DFT results

1. rhombohedral BaTiO3 (R3m): rigid-ion Morse (force field) (remark: doubtful) volume of the unit cell (hexagonal axes, Z = 3) 192.4 Å³
2. double perovskite CoSr₂TeO₆: r²SCAN+U volume of the conventional unit cell 252.6 Å³, number of formula units Z 2, volume per atom 12.63 Å³
3. MgSn₃O₄ (No. 38): PET-OMat-S+D3(BJ) (machine-learned potential) volume of the conventional unit cell 273.1 Å³, number of atoms in the cell 16
4. cubic perovskite thallium manganese chloride (No. 221): r²SCAN+U+rVV10 volume of the conventional unit cell 124.2 Å³, number of atoms in the cell 5
5. GaMn₂LiO₄ (No. 121): GGA-PBEsol (remark: not the ground state) unit cell volume (Z = 2) 191.8 Å³
6. Pd₂FeO₆ (No. 162): rVV10 (remark: doubtful) unit cell volume (Z = 1) 100.9 Å³
7. InAl₂Pd₉ (No. 71): PET-MAD-S 1.6 (machine-learned potential) volume of the unit cell (Z = 2) 360.9 Å³, volume per atom 15.04 Å³
8. vacancy-ordered double perovskite rubidium hexachloroplatinate(IV): vdW-DF2 conventional cell volume 1043 Å³, number of formula units Z 4
9. calcium iodide (CaI₂) (No. 166): rev-vdW-DF2 cell volume V (hexagonal axes, Z = 3) 362.1 Å³
10. Ag₂Tl₃Te₆ (No. 139): GGA-PBEsol unit cell volume (Z = 2) 668.4 Å³
11. Al₂Cl₂I₃Br (No. 1): HSE06+D3(BJ) unit cell volume 232.5 Å³, number of atoms in the cell 8, volume per atom 29.06 Å³
12. Ag₂Sc₂Sr₂Te₃Se₃ (No. 38): r²SCAN conventional cell volume 646.2 Å³, number of formula units Z 2
13. Cd₄Te₃Se (No. 215): SevenNet-l3i5 (machine-learned potential) conventional cell volume 278.3 Å³, number of atoms in the cell 8
14. In2Al2PSb3 (Cmm2): MACE-MPA-0 (machine-learned potential) conventional cell volume 481.4 Å³, number of atoms in the cell 16
15. PbCuInS₃ (No. 40): GGA-PBEsol unit cell volume 482.3 Å³, number of formula units Z 4
16. barium tungstate (BaWO₄) (No. 141): LAK volume of the unit cell (Z = 4) 469.1 Å³, volume per atom 19.55 Å³
17. Al₄NiCo₂Ru (No. 123): GGA-PBEsol unit-cell volume 95.50 Å³, number of formula units Z 1, volume per atom 11.94 Å³
18. strontium metatantalate (SrTa₂O₆) (No. 12): r²SCAN+D3(BJ)-ATM volume of the conventional unit cell (18 atoms) 262.4 Å³
19. BaPtGe3 (I4mm): PET-OMAD-S (machine-learned potential) volume of the unit cell (Z = 2) 211.4 Å³
20. In₃P₂As (No. 156): GGA-PBE volume of the conventional unit cell (6 atoms) 166.4 Å³
21. LiPd2Zn (Fm-3m): HSE cell volume 217.9 Å³, number of formula units Z 4, volume per atom 13.62 Å³
22. LiInHfZrS6 (C2/c): r²SCAN+rVV10 unit-cell volume 1717 Å³, number of formula units Z 8
23. InAuTe₂ (No. 1): r²SCAN unit-cell volume 260.7 Å³, number of formula units Z 2
24. Cs4KRb3Te4 (P-43m): MACE-MPA-0 (machine-learned potential) unit-cell volume 658.9 Å³, number of formula units Z 1